[PET-OMAD-S (machine-learned potential)] MgBeSe2 (P3m1): K0 = 57 GPa